Simulation summary

Task: estimate the r²SCAN result for Pt3Ge2 (platinum germanide) in Cmcm, no. 63.
Answer: ρ 14.99 g/cc, ΔE vs. competing phases 10 meV/atom, E_coh per atom 5.40 eV/atom and total density of states (TDOS) at E_F 0.36 per eV per atom

Task: estimate the r²SCAN with HSE06 band edges result for the point defect N_O in Ta2O5 (tantalum oxide) in Cm, no. 8 (lattice site 2a (0.32 0 0.16), growth environment most favourable for its incorporation) (remark: further charges may be stable).
Answer: midgap formation energy 2.51 eV

Task: estimate the DD-RSH-CAM result for the point defect Sn_Bi in BiSbTe3 in R3m, no. 160.
Answer: (-/0) level relative to the valence band maximum 0.00 eV and (-/0) level's depth below the conduction band minimum 0.50 eV

Q: What does r²SCAN give for intermetallic Zr5In4 in P6_3/mcm, no. 193?
A: The formation energy per atom is -0.38 eV/atom.

Q: What does r²SCAN give for a neutral P-on-Co antisite in LiCoPO4 in C2/c (42-atom cell, from the pure elements)?
A: The defect formation enthalpy ΔH_f is 3.84 eV.

Task: estimate the HSE06 + spin-orbit coupling result for holes in the valence band of α-KNO3 in Pnma, no. 62 (remark: The holes are so heavy that they may hop rather than move in bands, which the calculation assumes).
Answer: (S²σ/τ)_max at room temperature 13 ×10¹⁰ W/(m K² s) and (S²σ/τ)_max at T = 900 K 14 ×10¹⁰ W/(m K² s)

Q: What does r²SCAN give for BaGaSi (barium gallium silicide) in Pmmm, no. 47?
A: The average volume per atom is 26.7 Å³/atom.

Q: What does r²SCAN give for intermetallic Sr2MgAg2 in C2/m, no. 12?
A: The intraband plasma frequency is 3.48 eV, the Fermi velocity v_F (rms) is 5.07 ×10⁵ m/s, the ρ_0λ product is 22.4 ×10⁻¹⁶ Ω m², the lowest Drude plasma frequency is 3.25 eV, the ω_p,max is 3.71 eV and the electrical resistivity times electron mean free path (ρ·λ) for transport along the best axis is 20.3 ×10⁻¹⁶ Ω m².

Task: estimate the r²SCAN+rVV10 result for Li2(O2)Br2 in C2/m.
Answer: E_above_hull 32 meV/atom, E_coh per atom 3.13 eV/atom and ρ 2.91 g/cc

Q: What does r²SCAN give for CaMgP2O7 in P-1, no. 2?
A: The vib. free energy (50 K) is 92 meV/atom, the vib. free energy (100 K) is 91 meV/atom, the vib. free energy (200 K) is 84 meV/atom, the vib. free energy (298 K) is 71 meV/atom, the vib. free energy (600 K) is 0.0 meV/atom and the vib. free energy (1000 K) is -146 meV/atom.

Q: What does r²SCAN give for Sc2ZrC2 (scandium zirconium carbide) in R-3m, no. 166?
A: The formation energy per atom is -0.74 eV/atom.

Task: estimate the r²SCAN+U+rVV10 result for PbCoBr4 (lead cobalt bromide) in Cmcm, no. 63.
Answer: E_above_hull 80 meV/atom, ρ 5.00 g/cc and formation energy with SOC -0.738 eV/atom

Q: What does r²SCAN+rVV10 and r²SCAN give for Ag3InTiSe4 (silver indium titanium selenide) in P-43m, no. 215?
A: The electron polaron coupling constant α is 1.40, the electron polaron binding energy E_p is 23 meV, the electron polaron effective mass is 1.6 mₑ, the Fröhlich electron-phonon coupling parameter for holes is 1.08, the hole polaron binding energy is 18 meV and the hole polaron effective mass is 0.86 mₑ.

Task: estimate the HSE result for a nearest-neighbor Sr_Zr–Si_Zr pair in monoclinic ZrO2 (remark: a level of Si_Zr–Sr_Zr may be missing).
Answer: net spin moment at charge -2 0 μ_B

Q: What does r²SCAN give for epsilon-Mg2(PO4)(OH) (300 K)?
A: The volumetric heat capacity at constant volume is 2.52 MJ/(m³ K).

Q: What does r²SCAN give for Y2IrSi2 (yttrium iridium silicide) in C2/m, no. 12?
A: The total DOS at the Fermi energy calculated with SOC is 0.38 per eV per atom and the cohesive energy E_c including the spin-orbit interaction is 5.81 eV/atom.

Task: estimate the GGA-PBEsol result for Sc3Se2S(001) surface in Immm, no. 71 (11.4 Å thick).
Answer: work function Φ 3.26 eV

Q: What does r²SCAN give for elpasolite K2LiScF6 in Fm-3m, no. 225?
A: The ⟨q_Bader⟩(K) is 0.89 e, the ⟨q_Bader⟩(Li) is 0.92 e, the ⟨q_Bader⟩(Sc) is 2.21 e and the ⟨q_Bader⟩(F) is -0.82 e.

Task: estimate the r²SCAN+rVV10 and PBEsol+U result for FeAs2O in Pmc2_1, no. 26.
Answer: static dielectric constant κ 12.1

Q: What does HSE give for LiAlGeO4 in Imma, no. 74?
A: The formation energy per atom is -2.38 eV/atom.

Q: What does r²SCAN+rVV10 give for titanium tantalum zirconium oxide glass (Ti0.71Ta0.16Zr0.13O2.08) (remark: a learned potential made the glass)?
A: The mass density is 4.89 g/cc.

Task: estimate the r²SCAN result for LiCaPuO5 (lithium calcium plutonium oxide) in C2/c, no. 15.
Answer: absolute local spin moment on Pu including SOC 0.98 μ_B

Task: estimate the r²SCAN+rVV10 with HSE06 band edges result for the point defect La_Ca in SrCa2Te3 (strontium calcium telluride) in Immm, no. 71 (growth conditions giving the lowest defect formation energy) (remark: further charges may be stable).
Answer: formation energy in the +1 charge state with the Fermi level at the valence band maximum -1.65 eV

Q: What does r²SCAN+rVV10 give for Sn2GeS3 in Pnma?
A: The ΔE vs. competing phases is 23 meV/atom and the E_coh per atom is 3.77 eV/atom.

Q: What does PBEsol+DMFT at 600 K give for V5CrGa3N3 in P31m (double counting: following, bands: pbesol, kelvin: 600)?
A: The relative DMFT spectral weight of the magnetic ions at the poorer gap edge (taken as 0 for no gap or a gap set by a wide band) is 0.00 %.

Q: What does r²SCAN give for Ca2ZnP2 (calcium zinc phosphide) in Cmc2_1, no. 36?
A: The net magnetization is 0.00 Bohr magnetons per atom.

Task: estimate the r²SCAN+U and HSE06 result for Co3CrSe4 (cobalt chromium selenide) in P-43m, no. 215.
Answer: highest polar longitudinal optical phonon frequency 294 cm^-1

Q: What does r²SCAN give for Tb4Rh7Sb6 (terbium rhodium antimonide) in Im-3m, no. 229?
A: The lightness (L*) is 76, the CIELAB red-green coordinate a* is 2, the CIELAB b* is 7 and the chroma in the CIE L*a*b* colour space is 7.

Task: estimate the r²SCAN + spin-orbit coupling result for AgMnF6 (silver manganese fluoride) in P-1, no. 2.
Answer: spin contribution to the magnetization 0.23 T

Q: What does r²SCAN give for Cu2ZnPbS4 (copper zinc lead sulfide) in Ama2, no. 40 (constrained to the Cu2ZnGeS4 lattice)?
A: The average nearest-neighbor distance ⟨d_NN⟩ is 2.248 Å and the mean distance d_avg of the 4 nearest atoms from the Pb site is 2.515 Å.

Q: What does r²SCAN give for Sc6TeSe3 in P2_1/m, no. 11?
A: The EFG V_zz (Te) is 8.56 ×10²¹ V/m² and the tellurium electric field gradient (EFG) asymmetry parameter is 0.93.

Task: estimate the r²SCAN+U result for CuCoScF7 (copper cobalt scandium fluoride) in P2_1/c, no. 14.
Answer: ρ 4.08 g/cc and ΔE vs. competing phases 65 meV/atom